compound, space group, theory, result
Na₅(CN₂)₂, C2/m, r2SCAN+rVV10, G-modulus 18 GPa; elastic modulus 45 GPa
CuPdRh₂O₆, Cmmm, r2SCAN+U, perceptual lightness L* 62; a* 3; yellowness (b*) -5; metric chroma C*ab 6